{"formula": "trigonal AlBN2", "sg": "P3m1", "xc": "PW91", "volume of the unit cell [Å³]": 33.57, "number of formula units Z": 1}
{"formula": "orthorhombic SnGeSeTe", "sg": "Pmm2", "xc": "PET-MAD-S 1.6 (machine-learned potential)", "unit cell volume [Å³]": 115.4, "number of formula units Z": 1, "volume per atom [Å³]": 28.86}
{"formula": "hexagonal LaAg2Al3", "sg": "P6/mmm", "xc": "PBEsol", "conventional cell volume [Å³]": 116.2, "number of atoms in the cell": 6}
{"formula": "orthorhombic V3B4", "sg": "Immm", "xc": "PBEsol", "unit cell volume [Å³]": 116.7, "number of formula units Z": 2}
{"formula": "tetragonal Li3PTe4", "sg": "I-42m", "xc": "MACE-MPA-0 (machine-learned potential)", "volume of the unit cell (16 atoms) [Å³]": 481.1}
{"formula": "PtPd6Cu", "sg": "P4/mmm", "xc": "PET-OMat-S (machine-learned potential)", "unit cell volume [Å³]": 119.3, "number of formula units Z": 1, "volume per atom [Å³]": 14.92}
{"formula": "Zr2PdNi", "sg": "P4/mmm", "xc": "EAM (force field)", "remark": "doubtful: it relaxed to a cell whose proportions differ from the given one's by over 8%", "unit cell volume (Z = 1) [Å³]": 71.05}
{"formula": "monoclinic Zr2PtSi2", "sg": "C2/m", "xc": "r2SCAN", "volume of the unit cell (20 atoms) [Å³]": 342.4, "volume per atom [Å³]": 17.12}
{"formula": "AlB2-type WB2", "xc": "r2SCAN+D3(BJ)-ATM+SOC", "unit cell volume [Å³]": 26.07, "number of formula units Z": 1}
{"formula": "rhombohedral Mg3CdHfO6", "sg": "R3m", "xc": "PET-OMat-S (machine-learned potential)", "volume of the unit cell (hexagonal axes, 33 atoms) [Å³]": 447.2, "volume per atom [Å³]": 13.55}
{"formula": "β-AgI", "xc": "r2SCAN+rVV10", "volume of the unit cell [Å³]": 138.4, "number of formula units Z": 2}
{"formula": "alpha-TiO", "sg": "C2/m", "xc": "GFN1-xTB (tight binding)", "remark": "doubtful: it relaxed to a cell whose proportions differ from the given one's by over 8%", "cell volume V (20 atoms) [Å³]": 216.1}
{"formula": "paraelectric LiNbO3", "sg": "R-3c", "xc": "PBEsol", "cell volume V (hexagonal axes) [Å³]": 317.4, "number of atoms in the cell": 30}
{"formula": "Al2SeS", "sg": "P-6m2", "xc": "vdW-DF-C09", "cell volume V (8 atoms) [Å³]": 185.7, "volume per atom [Å³]": 23.21}
{"formula": "rhombohedral Ni3InPbS2", "sg": "R-3m", "xc": "PBEsol", "cell volume (hexagonal axes, 21 atoms) [Å³]": 346.1, "volume per atom [Å³]": 16.48}
{"formula": "monoclinic Y3Sc7", "sg": "C2/m", "xc": "PBEsol", "unit-cell volume (20 atoms) [Å³]": 513.4, "volume per atom [Å³]": 25.67}